cation-ordered orthorhombic ZnTiN₂ / r2SCAN+U, scaled to measurement / photoluminescence (PL) emission energy of divalent manganese from r2SCAN with a Hubbard U correction 2.22 eV
Zn₅SCl₄ (space group I4₁/a) / r2SCAN+U, scaled to measurement / photoluminescence (PL) emission energy of divalent manganese from r2SCAN with a Hubbard U correction 2.24 eV